Simulation summary

Calculations on orthorhombic BiSn$_3$Ta$_{12}$ [Pmmm] with r²SCAN yield an avg. Bader charge (Ta) of 0.29 e, an avg. Bader charge (Sn) of -0.85 e and an avg. Bader charge (Bi) of -0.95 e.

With r²SCAN, we obtain for NaZn13-type Cu$_{13}$La an avg. Bader charge (La) of 1.66 e and an avg. Bader charge (Cu) of -0.13 e.

With r²SCAN, we obtain for Rb4GeO4 [P21/c] an avg. Bader charge (Rb) of 0.83 e, an avg. Bader charge (Ge) of 2.32 e and an avg. Bader charge (O) of -1.41 e.

With r²SCAN, we obtain for hexagonal Sn$_2$Ti$_6$P [P$\bar{6}$2m] an avg. Bader charge (Ti) of 0.99 e, an avg. Bader charge (Sn) of -1.74 e and an avg. Bader charge (P) of -2.46 e.